Computed values

Q: What does r2SCAN+rVV10 give for In₃SnSe₄ (#139)?
A: The field gradient Vzz (Sn) is 0.42 ×10²¹ V/m² and the field gradient's asymmetry (Sn) is 0.00.